Calculated properties

- Na2LaFe3O9 (P-3m1): r²SCAN density ρ 5.21 g cm⁻³, cohesion energy 4.94 eV per atom, total DOS at the Fermi energy 0.167 per eV per atom
- LiCeON (P4/nmm), without spin polarization: r2SCAN+rVV10 density ρ 6.05 g cm⁻³, cohesion energy 5.32 eV per atom
- Sr3Si2As4 (C2/c): r²SCAN density ρ 4.21 g cm⁻³, signed distance to the hull of all other phases (positive above) -55 meV atom⁻¹, cohesion energy 3.92 eV per atom
- Cu2MgBr4 (I-42m): r2SCAN+rVV10 density ρ 4.42 g cm⁻³, cohesion energy 3.15 eV per atom